DFT results

AgInTe$_2$ (Pmc2$_1$, orthorhombic); DFT (PBE); cell volume (8 atoms) 280.3 Å³; volume per atom 35.04 Å³
cubic Ca$_2$Si; DFT (r2SCAN); unit cell volume 368.3 Å³; number of atoms in the cell 12